Calculated properties

Q: What does DFT (PBEsol) give for ZrAl [#123] (remark: doubtful: the cell and its end members may not have kept one structure)?
A: The mixing energy relative to Zr and Al in the Fm-3m structure is -472.3 meV/atom.